Simulation summary

According to BEEF-vdW, Sn4SiGe5 (R3m) has a conventional cell volume (hexagonal axes) of 869.9 Å³ and a number of formula units Z of 3.
At the r2SCAN level, KBa2OsO6 (P21/c) shows a conventional cell volume of 324.6 Å³, a number of formula units Z of 2 and a volume per atom of 16.23 Å³.
At the PET-OMat-S (machine-learned potential) level, CaLaZn4 intermetallic (F-43m) shows a conventional cell volume (Z = 4) of 502.0 Å³.
At the PBEsol level, AlInGa2O6 (R3) shows a conventional cell volume (hexagonal axes) of 303.5 Å³, a number of formula units Z of 3 and a volume per atom of 10.12 Å³.
According to PET-MAD-S 1.6 (machine-learned potential), AuAlN2 (gold aluminum nitride) (R3m) has a conventional cell volume (hexagonal axes) of 149.5 Å³ and a number of formula units Z of 3.
According to PBE+D3, InGaO2 (indium gallium oxide) (R3m) has a conventional cell volume (hexagonal axes) of 184.6 Å³, a number of atoms in the cell of 12 and a volume per atom of 15.39 Å³.
According to revPBE, PtCoCu2Al4 intermetallic (Pmm2) has a conventional cell volume (8 atoms) of 107.5 Å³.
At the PBEsol level, InGa2Y3N6 (indium gallium yttrium nitride) (Amm2) shows a conventional cell volume (Z = 2) of 353.3 Å³.
According to PBE, W4GaAlC2 (tungsten gallium aluminum carbide) (P-6m2) has a conventional cell volume of 107.4 Å³, a number of formula units Z of 1 and a volume per atom of 13.43 Å³.
At the LDA level, GeSi11 (Pmm2) shows a conventional cell volume (12 atoms) of 239.9 Å³.
At the r2SCAN level, SrNiAl4Si2 (strontium nickel aluminum silicide) (R-3m) shows a conventional cell volume (hexagonal axes) of 469.4 Å³, a number of formula units Z of 3 and a volume per atom of 19.56 Å³.
At the BEEF-vdW level, Ti4MoRu3 intermetallic (P4/mmm) shows a conventional cell volume of 120.0 Å³, a number of atoms in the cell of 8 and a volume per atom of 15.00 Å³.